formula & symmetry & method & direct absorption coefficient at 589 nm [per μm] & ideal solar cell efficiency η (thickness L = 0.5 μm, direct absorption) [%] \\
\hline
Bi1 O6 Pu1 Rb2 & Fm$\bar{3}$m & r²SCAN shifted to the HSE06 gap & 0.00 & 13.6 \\
Cs2 Ga1 I6 Ti1 & Immm & r²SCAN+U+rVV10 shifted to the HSE06 gap & 1.2 & 20.0 \\
In1 Rh1 Ti1 V1 & F$\bar{4}$3m & r²SCAN shifted to the HSE06 gap & 16 & 15.1 \\
half-Heusler YNiBi & - & r²SCAN shifted to the HSE06 gap+SOC & 45 & 1.0 \\